First-principles data

## rhombohedral intermetallic RhPd$_{2}$Sn$_{4}$ (space group R-3m)
r2SCAN results
partial DOS of Rh 4d states at E$_{F}$ per eV and Rh atom: 0.43
partial DOS of Pd 4d states at E$_{F}$ per eV and Pd atom: 0.18
partial DOS of Sn 5s states at E$_{F}$ per eV and Sn atom: 0.057
partial DOS of Sn 5p states at E$_{F}$ per eV and Sn atom: 0.30

## Mg2OS (space group Pmmn)
HSE06 results
calculated E$_{gap}$: 4.36 eV

## ScLu5N6 (space group C2/m)
SevenNet-l3i5 (machine-learned potential) results
ΔE$_{f}$: -1.91 eV/atom

## orthorhombic barium vanadium oxide BaV$_{6}$O$_{11}$ (space group Cmcm)
r2SCAN+U results
energy above the ground-state hull: 10 meV/atom
mass density: 5.24 g/cm3